Calculated properties

Formula; Space group; System; Theory; Electron work function [eV]
(001) YPdAl₂ surface; Cmcm; outermost layer Al, subsurface YPd; r²SCAN; 4.13